Computed values

Q: What does DFT-r2SCAN give for Sc3Pd (Immm)?
A: The hyperbolic bandwidth is 0.00 eV and the average interband dielectric loss factor ε″ over the 800–2500 nm band is 29.